Simulation summary

tetragonal MgZn3Se4 (space group I-42m, tetragonal), bands: hse06, direction: fastest, kelvin: 300, field: 20, length: 50, mass: 0.155, screening: 0.063 / ensemble Monte Carlo (on r2SCAN's valleys corrected by HSE06, with an input set by hand) (remark: with an input chosen by hand) / transient electron drift velocity averaged over the initial 50 nm at 20 kV/cm: 0.73 10⁷ cm/s / electron mobility parallel to the electric field (Monte Carlo): 510 cm²/Vs